Within DFT-PBEsol, CsRbS (P4₂/mmc, #131) is found to have a formation energy of -1.04 eV/atom.

Within DFT-r2SCAN, Ba₃Au₃Ga (C2/m, #12) is found to have a formation energy of -0.72 eV/atom.

Within DFT-r2SCAN, ScAgSn (P6̄2m, #189) is found to have a formation energy of -0.49 eV/atom.

Within r2SCAN+rVV10, Rb₃TcCl₇ (Cm, #8) is found to have a formation energy of -1.76 eV/atom.

Ag4Au3Sn2 (C2/m) was studied in DFT-r2SCAN, where its formation energy equals -0.02 eV/atom.

ZrTiSe2Te2 (P-3m1) was studied in RPA@r2SCAN, where its formation energy equals -1.13 eV/atom.

Within DFT (LDA), Cu₂STe (P4̄m2, #115) (remark: doubtful: it includes the strain energy of another functional's geometry) is found to have a formation energy of -0.17 eV/atom.

Within HSE06+D3, CdZnSeS (R3m, #160) is found to have a formation energy of -0.79 eV/atom.

Within DFT-r2SCAN, LaAgZn (Pnma) is found to have a formation energy of -0.35 eV/atom.

Within DFT-r2SCAN, NaP₅ (Pnma, #62) is found to have a formation energy of -0.25 eV/atom.

Zn₃P₂S₈ (P4̄n2, #118) was studied in BEEF-vdW, where its formation energy equals -0.48 eV/atom.

Within r2SCAN+D3, Te₂Se (C2, #5) is found to have a formation energy of -0.02 eV/atom.